Calculations on MgZrMo (P4/nmm) with DFT (r2SCAN) yield a DOS(E_F) of 0.77 per eV per atom.